First-principles data

Crystal & Symmetry & Case & lab value & Functional & Result \\
\hline
Al$_2$RhTa & P4/mmm & - & - & PET-OMat-S (machine-learned potential) & stiffness matrix element C44 92.02 GPa; Hill-averaged Poisson ratio 0.326; polycrystalline longitudinal sound velocity 5.323 km/s; polycrystalline shear wave velocity 2.705 km/s; Debye temperature from elastic wave velocities 362.9 K \\
Nb3Al5 & P4/mmm & - & - & PET-OMat-S (machine-learned potential) & stiffness matrix element C44 81.96 GPa; Hill-averaged Poisson ratio 0.309 \\
half-Heusler GeNiTi & F-43m & - & - & PBEsol & stiffness matrix element C44 99.92 GPa; Hill-averaged Poisson ratio 0.262; polycrystalline longitudinal sound velocity 6.421 km/s; polycrystalline shear wave velocity 3.644 km/s; Debye temperature from elastic wave velocities 493.9 K \\
C$_2$NbTi & P-3m1 & - & - & MACE-MPA-0 (machine-learned potential) & stiffness matrix element C44 107.5 GPa; Hill-averaged Poisson ratio 0.305; polycrystalline longitudinal sound velocity 8.259 km/s; polycrystalline shear wave velocity 4.373 km/s; Debye temperature from elastic wave velocities 648.7 K \\
BeS$_2$Zn & P-4m2 & - & - & MACE-MPA-0 (machine-learned potential) & stiffness matrix element C44 58.96 GPa; Hill-averaged Poisson ratio 0.270; polycrystalline longitudinal sound velocity 6.444 km/s; polycrystalline shear wave velocity 3.619 km/s; Debye temperature from elastic wave velocities 464.5 K \\
rhombohedral bismuth & - & at 4 GPa & Bi (R-3m) at ambient pressure: C44 = 11.3 GPa (single crystal, 293 K, ultrasonic), Poisson's ratio = 0.33 (isotropic), longitudinal speed of sound = 2.18 km/s (plate (bulk) velocity), transverse speed of sound = 1.1 km/s (293 K, isotropic solid), Debye temperature = 119.15 K & PBEsol & stiffness matrix element C44 30.24 GPa; Hill-averaged Poisson ratio 0.338; polycrystalline longitudinal sound velocity 2.883 km/s; polycrystalline shear wave velocity 1.426 km/s; Debye temperature from elastic wave velocities 150.5 K \\
full-Heusler Ga$_2$LiRh & - & - & - & PBEsol & stiffness matrix element C44 86.68 GPa; Hill-averaged Poisson ratio 0.346 \\
zinc-blende beryllium sulfide & - & - & - & PBE & stiffness matrix element C44 82.40 GPa; Hill-averaged Poisson ratio 0.212; polycrystalline longitudinal sound velocity 8.790 km/s; polycrystalline shear wave velocity 5.311 km/s; Debye temperature from elastic wave velocities 717.2 K \\
CHfNW & P3m1 & - & - & MACE-MPA-0 (machine-learned potential) & stiffness matrix element C44 42.27 GPa; Hill-averaged Poisson ratio 0.324; polycrystalline longitudinal sound velocity 4.758 km/s; polycrystalline shear wave velocity 2.430 km/s; Debye temperature from elastic wave velocities 362.4 K \\
HgSr & Pm-3m & - & - & PET-OMAD-S (machine-learned potential) & stiffness matrix element C44 17.13 GPa; Hill-averaged Poisson ratio 0.255; polycrystalline longitudinal sound velocity 2.649 km/s; polycrystalline shear wave velocity 1.518 km/s; Debye temperature from elastic wave velocities 161.7 K \\
MoSiTi & P3m1 & - & - & PET-OMat-S (machine-learned potential) & stiffness matrix element C44 55.30 GPa; Hill-averaged Poisson ratio 0.401; polycrystalline longitudinal sound velocity 5.470 km/s; polycrystalline shear wave velocity 2.224 km/s; Debye temperature from elastic wave velocities 296.8 K \\
ordered Sc$_{0.5}$In$_{0.5}$N & R3m & - & - & MACE-MPA-0+D3(BJ) (machine-learned potential) & stiffness matrix element C44 35.00 GPa; Hill-averaged Poisson ratio 0.350; polycrystalline longitudinal sound velocity 5.985 km/s; polycrystalline shear wave velocity 2.875 km/s; Debye temperature from elastic wave velocities 389.8 K \\